Simulation summary

Formula; Symmetry; Theory; Result
CsCl-type cesium auride; -; PET-OMat-S (machine-learned potential); "cell volume V 83.67 Å³; number of formula units Z 1; volume per atom 41.84 Å³"
Pt2Cu4Al; R3m, rhombohedral; PET-OMat-S (machine-learned potential); cell volume V (hexagonal axes, 21 atoms) 284.9 Å³